First-principles data

Calculations on a film of Ta(100) [Im-3m] on TaON(11-1) [P2_1/c] with r2SCAN+rVV10 with HSE06 band edges (remark: this method failed a lab check: a barrier's change between two metals on one substrate) yield an electron barrier of 0.378 eV and a hole barrier of 2.70 eV.
Calculations on SrCu5Ga7 (Imm2) with DFT-r2SCAN yield a mean Bader basin volume (Sr) of 16.8 Å³, a mean Bader basin volume (Cu) of 13.7 Å³ and a mean Bader basin volume (Ga) of 16.2 Å³.
Calculations on Sr4CuZnW2O12 (P4/m) with r2SCAN+U yield a quadrupole coupling size (Cu) of 135 MHz, a highest NQR line (Cu) of 67.3 MHz, a field gradient Vzz (Zn) of 6.05 ×10²¹ V/m², a field gradient's asymmetry (Zn) of 0.00, a quadrupole coupling size (Zn) of 17.8 MHz and a highest NQR line (Zn) of 5.35 MHz.
With DFT-r2SCAN, we obtain for Sc4ZnSnN2 (P-6m2) an energy of formation of -1.26 eV per atom.
Calculations on Na2OsO5 (Cc) with DFT-r2SCAN yield an energy above hull of 0.0 meV/atom, a cohesive energy of 4.47 eV/atom, a density of 4.70 g/cm³ and a formation energy with spin-orbit coupling of -1.408 eV/atom.
With DFT-r2SCAN, we obtain for intermetallic Ti3Nb13 (Amm2) a reflectance (450 nm) of 55 %, a reflectance (550 nm) of 52 %, a reflectance (633 nm) of 55 % and a reflectance (650 nm) of 58 %.
Calculations on a (100) slab of potassium cadmium chloride K2CdCl4 (C2/m) (17.2 Å thin film) with r2SCAN-L yield a surface ionization energy of 6.13 eV.
Calculations on La2OSe2 (P21/c) with DFT-r2SCAN yield an electron density of states mass of 4.6 m_e, an effective density of conduction states at 300 K of 2.4e+20 per cm³, a distance to the next conduction band of 0.00 eV, a hole mass of 1.3 m_e, a hole density of states mass of 2.6 m_e and an effective density of valence states at 300 K of 1.1e+20 per cm³.
With r2SCAN+rVV10 with HSE06 band edges, we obtain for H at an interstitial site (H_i) in antifluorite sodium selenide (Fm-3m) a zero phonon line (hole capture at charge 0) of 1.68 eV, a relaxation energy (hole capture at charge 0) of 1.36 eV, a mean phonon energy (hole capture at charge 0) of 102 meV, a lower bound on the Huang Rhys factor (hole capture at charge 0) of 13.4 and a classical barrier to nonradiative capture (hole capture at charge 0) of 0.02 eV.
Calculations on intermetallic Ti4Nb5 (P-3m1) with DFT-HSE06 yield an energy of formation of 0.11 eV per atom.
Calculations on intermetallic TaCoZn2 (P4mm) with DFT-r2SCAN yield a states at the Fermi level per eV per atom of its element (Ta 5d) of 1.02, a states at the Fermi level per eV per atom of its element (Co 3d) of 0.37 and a states at the Fermi level per eV per atom of its element (Zn 3d) of 0.014.
Calculations on intermetallic Li4RuBe12Al12 (I-43m) with DFT-r2SCAN yield a density of 2.63 g/cm³, an energy above competing phases of 169 meV/atom, a cohesive energy of 3.47 eV/atom and a states at Fermi level of 0.27 per eV per atom.
Calculations on intermetallic V2WCr (Immm) with DFT-r2SCAN yield an interband ε2 (3 eV) of 24 and an interband ε2 (5 eV) of 16.
Calculations on tetragonal hafnia with DFT-HSE06 yield a calculated band gap of 6.36 eV. Measurements on HfO2 (phase not stated) find a band gap of 5.65 eV (indirect).
Calculations on free carriers (electrons) in β-arsenic tritelluride (R-3m) with r2SCAN+SOC (remark: The undoped crystal's own electrons and holes change the coefficient by 10 μV/K or more up to 10¹⁸ per cm³ at 300 K, up to 10¹⁹ at 600 K and up to 10²⁰ at 900 K, and the second set's often at heavier doping and lower temperature too. Those values hang on the gap, and on giving electrons and holes the same relaxation time. r2SCAN usually makes a gap too narrow. HSE06 gives these bands a gap of 0.38 eV) yield a Seebeck coefficient at 300 K (doping 1e+18 per cm³) of -357 μV/K, a Seebeck coefficient at 300 K (doping 1e+19 per cm³) of -197 μV/K, a Seebeck coefficient at 300 K (doping 1e+20 per cm³) of -98 μV/K and a Seebeck coefficient at 300 K (doping 1e+21 per cm³) of -43 μV/K.
With r2SCAN+SOC, we obtain for holes in vanadium molybdenum oxide V2Mo2O11 (R-3m) (remark: The undoped crystal's own electrons and holes change the coefficient by 10 μV/K or more up to 10¹⁸ per cm³ at 600 K and up to 10¹⁹ at 900 K, and the second set's often at heavier doping and lower temperature too. Those values, of which some even have their sign reversed, hang on the gap, and on giving electrons and holes the same relaxation time. r2SCAN usually makes a gap too narrow. HSE06 gives these bands a gap of 1.74 eV) a Seebeck coefficient at 300 K (doping 1e+18 per cm³) of 728 μV/K, a Seebeck coefficient at 300 K (doping 1e+19 per cm³) of 530 μV/K, a Seebeck coefficient at 300 K (doping 1e+20 per cm³) of 337 μV/K and a Seebeck coefficient at 300 K (doping 1e+21 per cm³) of 172 μV/K.
With r2SCAN+rVV10, we obtain for Y2GeTe (R3m) a mean Bader charge (Y) of 1.72 e, a mean Bader charge (Ge) of -2.08 e and a mean Bader charge (Te) of -1.37 e.
With r2SCAN+SOC, we obtain for free carriers (electrons) in beryllium diphosphide (C2/c) (remark: The undoped crystal's own electrons and holes change the coefficient by 10 μV/K or more up to 10¹⁸ per cm³ at 900 K, and the second set's often at heavier doping and lower temperature too. Those values hang on the gap, and on giving electrons and holes the same relaxation time. r2SCAN usually makes a gap too narrow. HSE06 gives these bands a gap of 1.53 eV) a highest power factor over relaxation time (300 K) of 14 ×10¹⁰ W/(m K² s), a highest power factor over relaxation time (600 K) of 39 ×10¹⁰ W/(m K² s) and a highest power factor over relaxation time (900 K) of 65 ×10¹⁰ W/(m K² s).
With vdW-DF-C09, we obtain for a (10-10) film of Sc3RuPt2 (about 12 Å thick ({211} on the underlying cubic axes), with Cu for the outermost Pt) a work function of 3.07 eV.
With DFT-r2SCAN, we obtain for intermetallic Zr2Cr3Mn(001) surface (C2/m) (terminated by half a plane of Mn over Zr) a work function of 3.11 eV.
Calculations on KBaSb (P63/mmc) with DFT-PBEsol yield a volume of 37.4 Å³ per atom.
With DFT-r2SCAN, we obtain for the 197Au Mössbauer spectrum of intermetallic LaCu4Au (F-43m) a quadrupole splitting (Au) of 0.00 mm/s.
Calculations on Mg(HSeO3)2·4H2O (C2/c) with r2SCAN+rVV10 yield a mean phonon frequency (Mg) of 327 cm-1, a mean phonon frequency (H) of 1671 cm-1, a mean phonon frequency (Se) of 243 cm-1 and a mean phonon frequency (O) of 420 cm-1.
With DFT-r2SCAN, we obtain for AgTi3S6 (R-3) an electrons per atom (filled shells, Ag 4d) of 9.7, a band centre from the Fermi level (filled shells, Ag 4d) of -4.25 eV, an electrons per atom (filled shells, Ti 3d) of 2.7, a band centre from the Fermi level (filled shells, Ti 3d) of -3.64 eV, an electrons per atom (filled shells, S 3p) of 4.6 and a band centre from the Fermi level (filled shells, S 3p) of -3.78 eV.
With TM, we obtain for intermetallic TaRuPtPd (Pmmm) a volume of 14.9 Å³ per atom.
With DFT-r2SCAN, we obtain for intermetallic EuAuIn2 (Cmcm) a net moment of 1.77 μB per atom.
With DFT (LDA), we obtain for the neutral Pb vacancy (VPb) (next to 3 S and 3 Te) in Pb2STe (P-1) (32-atom supercell) a calculated widest gap near the Fermi level of 0.715 eV and a calculated gap between filled and empty levels of 0.000 eV.
With DFT-r2SCAN, we obtain for Ti5Nb5Sn6 (Amm2) an electrons per atom (filled shells, Ti 3d) of 3.0, a band centre from the Fermi level (filled shells, Ti 3d) of -1.50 eV, an electrons per atom (filled shells, Nb 4d) of 4.3, a band centre from the Fermi level (filled shells, Nb 4d) of -1.90 eV, an electrons per atom (filled shells, Sn 5s) of 1.3 and a band centre from the Fermi level (filled shells, Sn 5s) of -8.21 eV.
Calculations on amorphous Hf60Cu40 with DFT-r2SCAN (remark: a learned potential made the glass; not converged) yield a thermopower at 300 K of 4.3 μV/K.
Calculations on intermetallic MoPd6Pt2 (C2/m) with DFT-r2SCAN yield a resistivity times mean free path along worst axis of 17.8 ×10⁻¹⁶ Ω m².
With r2SCAN shifted to the HSE06 gap, we obtain for TbScGe2O7 (C2) a refractive index at 589 nm (at 8° from c) of 1.81, a refractive index at 589 nm (along b) of 1.84 and a refractive index at 589 nm (nearly perpendicular to the bc plane) of 1.85.
Calculations on intermetallic Ba3ScPt4 (P4/mmm) with DFT-HSE06 yield a volume of 25.0 Å³ per atom.